Computed values

crystal & symmetry & functional & ΔEf [eV/atom] \\
\hline
HfFe4Pd & F-43m & DFT (PBEsol) & -0.2 \\